Computed values

## Zn3Hf (Cmcm)
DFT (r2SCAN) results
density: 9.91 g/cc
E_hull (compound itself excluded from the hull): 5 meV per atom
cohesive energy of the solid: 2.93 eV atom⁻¹
DOS at the Fermi level: 0.34 per eV per atom

## AgTe5 (Cmcm)
optB86b-vdW results
density: 6.97 g/cc
E_hull (compound itself excluded from the hull): 7 meV per atom
DOS at the Fermi level: 0.58 per eV per atom

## W5AuBi (P4mm)
DFT (r2SCAN) results
density: 16.88 g/cc
E_hull (compound itself excluded from the hull): 51 meV per atom
DOS at the Fermi level: 0.39 per eV per atom

## Ti3MoN5 (C2/m)
DFT (r2SCAN) results
density: 5.81 g/cc
cohesive energy of the solid: 6.32 eV atom⁻¹
DOS at the Fermi level: 0.21 per eV per atom

## magnesium selenite (Pnma)
r2SCAN+rVV10 results
density: 4.48 g/cc
E_hull (compound itself excluded from the hull): 17 meV per atom
cohesive energy of the solid: 4.43 eV atom⁻¹

## WTiLa2S6 (P-1)
r2SCAN+rVV10 results
density: 5.58 g/cc
E_hull (compound itself excluded from the hull): 67 meV per atom
cohesive energy of the solid: 5.85 eV atom⁻¹
DOS at the Fermi level: 0.15 per eV per atom

## Sn2Ge3Si3 (Cm)
DFT (r2SCAN) results
density: 4.580 g/cc
average nearest-neighbor distance: 2.446 Å
unit cell dimension a: 13.63 Å
unit-cell edge length b: 4.099 Å
c lattice constant: 7.110 Å
interaxial angle β in the conventional cell: 99.94 degrees

## In2Sb4O8BrCl (I4/mmm)
DFT (r2SCAN) results
density: 6.439 g/cc
average nearest-neighbor distance: 2.315 Å
unit cell dimension a: 5.273 Å
c lattice constant: 17.81 Å
mean nearest-neighbour (NN) distance of bromine for a coordination number of 20: 3.530 Å
mean nearest-neighbour (NN) distance of chlorine for a coordination number of 20: 3.530 Å

## In2NbO3 (P-1)
DFT (r2SCAN) results
density: 6.37 g/cc
E_hull (compound itself excluded from the hull): 28 meV per atom
cohesive energy of the solid: 5.23 eV atom⁻¹
DOS at the Fermi level: 0.15 per eV per atom

## AlPt2Sc (Fm-3m)
DFT (r2SCAN) results
density: 12.00 g/cc
E_hull (compound itself excluded from the hull): 82 meV per atom
cohesive energy of the solid: 5.92 eV atom⁻¹
DOS at the Fermi level: 0.42 per eV per atom

## BiAsF8 (P21/m)
r2SCAN+rVV10 results
density: 5.33 g/cc

## TaBiKCs4O3 (Pca21), spin-restricted
r2SCAN+rVV10 results
density: 4.33 g/cc
cohesive energy of the solid: 3.95 eV atom⁻¹
DOS at the Fermi level: 0.116 per eV per atom